We ran r²SCAN+rVV10 on InMgSbTe (Pmn2₁, #31) and found that its cell volume (Z = 2) is 273.3 Å³ and its volume per atom is 34.16 Å³.
When BiSF (P63/mmc) is calculated with DFT-r2SCAN, the unit cell volume is 260.4 Å³ and the number of atoms in the cell is 12.
When NbCs₂OBr₅ (I4mm, #107) is calculated with r²SCAN+rVV10, the volume of the conventional unit cell is 595.1 Å³, the number of formula units Z is 2 and the volume per atom is 33.06 Å³.
When InSbS4 (Cmmm) is calculated with DFT-PBEsol, the volume of the unit cell (12 atoms) is 280.8 Å³.
We ran DFT-r2SCAN on NaBa4Al2B8O18Cl3 (P42nm) and found that its unit-cell volume (72 atoms) is 1004 Å³.
When Na2MnS6 (R-3) is calculated with DFT-r2SCAN, the volume of the conventional unit cell (hexagonal axes, 27 atoms) is 540.0 Å³.
We ran r²SCAN+rVV10 on C14H12ClNO2 (P-1) and found that its unit cell volume is 564.0 Å³ and its number of atoms in the cell is 60.
We ran DFT-r2SCAN on natrotantite (Ta₄Na₂O₁₁) and found that its volume of the conventional unit cell (hexagonal axes, Z = 6) is 1226 Å³.
We ran SevenNet-l3i5 (machine-learned potential) on PtRhLa₂P₂ (P6̄m2, #187) and found that its volume of the conventional unit cell (6 atoms) is 126.7 Å³.
When V₂Ca₃O₇ (I4/mmm, #139) is calculated with DFT-r2SCAN, the conventional cell volume is 271.7 Å³ and the number of formula units Z is 2.
When CmPd₃ (Pm3̄m, #221) is calculated with HSE12s, the volume of the conventional unit cell (4 atoms) is 71.34 Å³.
When Sc₂TmK₃S₆ (C2/m, #12) is calculated with DFT-r2SCAN, the volume of the conventional unit cell is 568.6 Å³ and the number of atoms in the cell is 24.
We ran DFT-r2SCAN on AlHg₂Cu₅ (I4/mmm, #139) and found that its cell volume is 226.1 Å³ and its number of formula units Z is 2.
We ran DFT-r2SCAN on lanthanum yttriate (P2₁/m, #11) and found that its unit cell volume (Z = 2) is 187.1 Å³.
We ran DFT-r2SCAN on GaZn₂CuSr (Imm2, #44) and found that its unit-cell volume is 194.2 Å³, its number of formula units Z is 2 and its volume per atom is 19.42 Å³.
We ran DFT-r2SCAN on MoW₃ (Cmmm, #65) and found that its conventional cell volume is 253.4 Å³ and its number of formula units Z is 4.